DFT results

Crystal & Symmetry & System & Theory & Remark & Magnetic moment [μB per atom] \\
\hline
NiPt3Sn & Pnma & - & DFT-r2SCAN & - & 0.25 \\
CuLa3 & Pnma & - & DFT-r2SCAN & - & 0.14 \\
CoCu4Zr & F-43m & - & MS1 & - & 0.23 \\
NiCl2 & P63mc & sheet, 2 layers & DFT (LDA) & - & 0.67 \\
As2DyPd2 & I4/mmm & - & DFT-PBEsol & 4f moments left out & 0.00 \\
FeMnPt2 & P4/mmm & - & DFT-r2SCAN & - & 0.92 \\
B6Gd & Pm-3m & - & vdW-DF2 & in its own antiferromagnetic order & 0.00 \\
CrDy3O6 & R-3 & - & DFT-r2SCAN & 4f moments left out; the magnetic order is undecided & 0.00 \\
ordered CrTa0.5Nb0.5C2 & Cmmm & - & DFT-r2SCAN & - & 0.62 \\
Ag2CuO4Ru & P2/m & - & DFT-PBEsol & - & 0.15 \\
CeSe4Tl5 & C2/m & - & r2SCAN+rVV10 & - & 0.00 \\
HfZrMoTiO8 & P222 & +1.6% uniaxial strain along [010] & DFT (LDA) & - & 0.16 \\
CoCrO4 & Pnma & - & r2SCAN+U & - & 0.00 \\
AuPd7 & Fm-3m & - & DFT-r2SCAN & - & 0.28 \\
HfMoTc2 & Fm-3m & - & DFT-r2SCAN & - & 0.00 \\
Cs31O31Ti8 & P1 & - & r2SCAN+U & the magnetic order is undecided & 0.01 \\
ordered Rb0.5Li0.5CeSe2 & Cmcm & - & r2SCAN+rVV10 & - & 0.00 \\
alpha-FeSi2 & - & - & DFT-r2SCAN & - & 0.05 \\
CaHg2 & P6/mmm & - & r2SCAN+rVV10 & - & 0.00 \\
Ge6MoV2 & C222 & (001) surface, 19.7 Å film & BLYP & - & 0.11 \\
LaOPPt & P4/nmm & - & r2SCAN+rVV10 & - & 0.00 \\
FKO3Te & P21/c & - & r2SCAN+rVV10 & - & 0.00 \\
Cu3Mg4Zn11 & C2/m & - & DFT-r2SCAN & - & 0.00 \\
O2Zr3 & P-3m1 & - & DFT-r2SCAN & - & 0.00 \\